CsHSe, slab cut parallel to the (100) plane, about 10 Å thick (on the ordered crystal's own axes), with Tl for the outermost Cs
functional: HISS+SOC
EA: 2.57 eV